First-principles data

Crystal & Space group & Case & Functional & Remark & Final-state energy for NH3 dissociation onto adjacent sites (r2SCAN) [eV] \\
\hline
UAu2Al2 & #129 & (112) surface plane & r2SCAN meta-GGA & on (112), N next to U, H to Al, Au and U & -0.73 \\